DFT results

When Sc₃ZrSb₄ (Cmmm) is calculated with r²SCAN+rVV10, the Fermi-level density of states is 0.30 per eV per atom.
When LaZnSn (P6₃/mmc) is calculated with r²SCAN, the modulus of rigidity is 44.6 GPa, the Young's modulus is 108 GPa, the Poisson's ratio ν is 0.22, the ρ_calc is 6.80 g/cm^3, the modulus of hydrostatic compression is 62.4 GPa and the universal anisotropic index is 0.43.